Formula  Space group  System  Theory  Result
Sc6As2PSe3  C2/m  +2.4% uniaxial strain along [100]  HSE03  mean density of states in a window of roughly ±0.4 eV centred on E_F 0.346 states/eV per atom; ΔE vs. the undeformed cell 5.149 meV per atom; uniaxial tensile stress (negative in compression) 3.454 GPa
CdSc4Zr  P4/mmm  -  DFT-LDA  mean density of states in a window of roughly ±0.4 eV centred on E_F 1.464 states/eV per atom